Crystal	Space group	Method	Result
LaTi2Rh2	Fmmm	PET-MAD-S 1.6 (machine-learned potential)	cell volume V 400.0 Å³; number of atoms in the cell 20
cubic K4I3Cl	No. 221	AM05	cell volume V 342.5 Å³; number of formula units Z 1
monoclinic Lu2La2S4TeSe	No. 5	rev-vdW-DF2	cell volume V 608.6 Å³; number of formula units Z 2
C5H4N2O3Te2	P-1	LDA	cell volume V (Z = 2) 401.0 Å³
B1 YN	-	PBE	cell volume V (8 atoms) 118.5 Å³; volume per atom 14.81 Å³
tetragonal Zn2AgV	No. 123	AM05	cell volume V 56.67 Å³; number of atoms in the cell 4
tetragonal CuBeGe2As4	No. 121	HSE06	cell volume V 328.4 Å³; number of formula units Z 2
minrecordite CaZnC2O6	-	r2SCAN	cell volume V (hexagonal axes) 320.7 Å³; number of atoms in the cell 30
monoclinic Nb2Ca2O7	-	MACE-MPA-0 (machine-learned potential)	cell volume V 583.5 Å³; number of formula units Z 4
Y2NiSi	Amm2	r2SCAN	cell volume V 171.1 Å³; number of atoms in the cell 8
Li2Mg2Si3Te3Se6	P1	r2SCAN	cell volume V 870.1 Å³; number of atoms in the cell 32
monoclinic TaBiO4	No. 8	r2SCAN	cell volume V (Z = 2) 183.2 Å³